{"formula": "LiCd4F10", "sg": "C2/m, no. 12", "xc": "r²SCAN", "computed least direct gap [eV]": 1.82}
{"formula": "YN", "sg": "P63/mmc, no. 194", "xc": "r²SCAN", "mean Bader basin volume (Y) [Å³]": 14.4, "mean Bader basin volume (N) [Å³]": 19.9}
{"formula": "AgAu3O4", "sg": "P-1", "case": "P-1 order with 57% unlike pairs", "xc": "LDA", "remark": "doubtful: it includes the strain energy of another functional's geometry", "energy relative to the P-1 order with 46% unlike pairs [meV/atom]": -8.719}
{"formula": "Lu2PdPtP2", "sg": "Cm, no. 8", "xc": "SOGGA", "computed band gap [eV]": 0.00}
{"formula": "Ca2Ta2O7", "sg": "C2/m, no. 12", "case": "v_O, site multiplicity 4, Wyckoff letter i, coordinates 0.43, 0, 0.71", "xc": "DD-RSH-CAM", "transition level above valence band (-1/-2) [eV]": 7.80, "transition level below conduction band (-1/-2) [eV]": 0.58}
{"formula": "AuCoS2", "sg": "P2/c", "xc": "GGA-PBEsol", "bulk modulus [GPa]": 127}
{"formula": "CaMgGe", "sg": "Pnma, no. 62", "xc": "r²SCAN + spin-orbit coupling", "remark": "The undoped crystal's own electrons and holes change the coefficient by 10 μV/K or more up to 10¹⁸ per cm³ at 300 K, up to 10¹⁹ at 600 K and up to 10²⁰ at 900 K, and the second set's often at heavier doping and lower temperature too. Those values, of which some even have their sign reversed, hang on the gap, and on giving electrons and holes the same relaxation time. r2SCAN usually makes a gap too narrow. HSE06 gives these bands a gap of 0.27 eV", "undoped conductivity over relaxation time (300 K) [×10¹⁸ per Ω m s]": 0.068, "undoped conductivity over relaxation time (600 K) [×10¹⁸ per Ω m s]": 0.95, "undoped conductivity over relaxation time (900 K) [×10¹⁸ per Ω m s]": 3.1}
{"formula": "La2PtGe6", "sg": "C2/m", "xc": "r²SCAN", "formation energy [eV/atom]": -0.70}
{"formula": "defect chalcopyrite MnGa2Se4", "xc": "r²SCAN and PBEsol+U", "strongest infrared line [cm-1]": 233, "strongest infrared line's intensity [km/mol]": 487, "total infrared intensity [km/mol]": 1347, "highest polar longitudinal frequency [cm-1]": 270}
{"formula": "tetragonal WSi2", "sg": "I4/mmm", "xc": "r²SCAN", "root-mean-square Fermi velocity [10⁵ m/s]": 7.77, "plasma frequency along a [eV]": 2.62, "plasma frequency along b [eV]": 2.62, "plasma frequency along c [eV]": 2.95}
{"formula": "NiSbO4", "sg": "I41md, no. 109", "xc": "r²SCAN+U", "elastic constant (C11) [GPa]": 365, "elastic constant (C12) [GPa]": 13.8, "elastic constant (C13) [GPa]": 143, "elastic constant (C33) [GPa]": 379, "elastic constant (C44) [GPa]": 101, "elastic constant (C66) [GPa]": 36.5}
{"formula": "SiO2 (10-10) (P3221) deposited on NiWO4 (120) (P2/c)", "xc": "r²SCAN+rVV10", "shortest distance across [Å]": 1.57}
{"formula": "BaCaS2", "sg": "P4/nmm, no. 129", "xc": "r²SCAN+rVV10 shifted to the HSE06 gap", "onset of direct absorption at 1 per μm [eV]": 3.21, "computed onset above band gap [eV]": 0.17, "onset of direct absorption at 10 per μm [eV]": 3.83, "direct absorption at 589 nm [per μm]": 0.00, "efficiency of an ideal solar cell 0.5 μm thick by direct absorption [%]": 2.7}
{"formula": "Hg2ZnS3", "sg": "Cmc21", "case": "Hg vacancy, in the growth that favours it most", "xc": "r²SCAN with HSE06 band edges", "remark": "further charges may be stable", "formation energy with Fermi level at valence band top (charge +4) [eV]": 0.13, "formation energy with Fermi level at valence band top (charge +2) [eV]": 0.68, "formation energy with Fermi level at valence band top (charge +1) [eV]": 1.58, "formation energy with Fermi level at valence band top (charge 0) [eV]": 1.86, "formation energy with Fermi level at valence band top (charge -2) [eV]": 3.00}
{"formula": "YAlGe2", "sg": "I4/mmm, no. 139", "xc": "r²SCAN", "field gradient Vzz (Y) [×10²¹ V/m²]": 1.59, "field gradient's asymmetry (Y)": 0.00, "field gradient Vzz (Al) [×10²¹ V/m²]": -0.30, "field gradient's asymmetry (Al)": 0.00, "quadrupole coupling size (Al) [MHz]": 1.05, "highest NQR line (Al) [MHz]": 0.316}
{"formula": "MgMnCl4", "sg": "R-3m, no. 166", "xc": "r²SCAN+U+rVV10", "share of the heat-carrying phonons' scattering that is by four-phonon collisions at 300 K by the Boltzmann equation in r2SCAN+U [%]": 9.4, "free path beyond which half of the heat is carried at 300 K by the Boltzmann equation in r2SCAN+U [nm]": 14.1}
{"formula": "TcP3 (100) (Pnma) deposited on Zn3Mo2O9 (001) (P21/m)", "xc": "r²SCAN+rVV10", "work of separation [J/m²]": 0.997, "shortest distance across [Å]": 2.26, "interface dipole [eV]": 0.0319}
{"formula": "V2MoRh", "sg": "P4/mmm, no. 123", "xc": "r²SCAN", "Curie temperature [K]": 131, "mean field temperature [K]": 156, "Curie Weiss temperature [K]": 156, "magnon bandwidth [meV]": 228}
{"formula": "Ti6Ni5Zn", "sg": "C2/m, no. 12", "xc": "r²SCAN", "net magnetic moment [μB/atom]": 0.27}
{"formula": "Sc6C2PS3", "sg": "C2/m", "xc": "r²SCAN", "colour CIELAB (L*)": 68, "colour CIELAB (a*)": -1, "colour CIELAB (b*)": 2, "colour CIELAB (C*)": 2}
{"formula": "Sn3Si5GeC3", "sg": "Cm", "case": "+3% biaxial strain in the (001) plane", "xc": "LDA", "energy relative to the unstrained cell [meV/atom]": 23.48, "mean in-plane stress, positive in tension [GPa]": 6.643}
{"formula": "R-3m Bi2Te2S(0001) on F-43m InAs(111)A", "xc": "r²SCAN+rVV10", "work of separation [J/m²]": 0.35, "shortest distance across [Å]": 2.55}
{"formula": "MgZn4Se5", "sg": "I-4m2", "case": "-1.5% biaxial strain in the (001) plane", "xc": "LDA", "energy relative to the unstrained cell [meV/atom]": 2.067, "mean in-plane stress, positive in tension [GPa]": -1.003}
{"formula": "La2NiPdO6", "sg": "R-3", "xc": "r²SCAN+U", "energy above hull [meV/atom]": 8, "density [g/cm³]": 7.33}